crystal, symmetry, case, method, electronic specific heat coefficient [mJ/(mol K²)]
Nb2Co, "P-3m1, no. 164", -3% biaxial strain in the (0001) plane, PBEsol+DMFT, 17.955
ScRh2Si, "I4/mmm, no. 139", "(100) facet, 6.2 Å film", PBEsol+DMFT, 11.144